We ran DFT (PBE) on BiSi₂NbO₈ (space group I4̄m2) and found that its unit cell volume is 284.3 Å³ and its number of atoms in the cell is 24. We ran DFT (PBEsol) on ZrSnO₄ (space group I4₁/amd) and found that its unit cell volume (Z = 4) is 314.6 Å³. We ran r²SCAN+rVV10 on AgCuHgSiSe₄ (space group I4̄) and found that its unit cell volume (Z = 2) is 379.4 Å³. We ran DFT (PBEsol) on indium sesquioxide (space group C2/m) and found that its unit cell volume is 264.5 Å³ and its number of atoms in the cell is 20. We ran DFT (PBE) on cadmium pyroborate (space group P1̄) and found that its unit cell volume (Z = 2) is 220.6 Å³. We ran DFT (r2SCAN) on bcc elemental barium and found that its unit cell volume (2 atoms) is 130.1 Å³. We ran DFT (PBEsol) on Sr₂HfZrO₆ (space group P4/mmm) and found that its unit cell volume (10 atoms) is 139.7 Å³ and its volume per atom is 13.97 Å³. When CuBe₆ (space group R3̄) is calculated with DFT (r2SCAN), the unit cell volume (hexagonal axes) is 177.4 Å³ and the number of formula units Z is 3. When Sr4Al6O12Te (space group I-43m) is calculated with DFT (r2SCAN), the unit cell volume is 829.7 Å³, the number of atoms in the cell is 46 and the volume per atom is 18.04 Å³. When W2GePt3 (space group Cm) is calculated with PET-OMAD-S (machine-learned potential), the unit cell volume (12 atoms) is 179.7 Å³. We ran BEEF-vdW on thallium iodate (space group R3m) and found that its unit cell volume (hexagonal axes, 15 atoms) is 312.2 Å³ and its volume per atom is 20.81 Å³. We ran r²SCAN+U on Li3V2O5 (space group C2/c) and found that its unit cell volume is 338.0 Å³ and its number of atoms in the cell is 40.